orthorhombic Mn2AuAl in Pmmm; PET-OMat-S (machine-learned potential); unit cell volume: 59.37 Å³; number of atoms in the cell: 4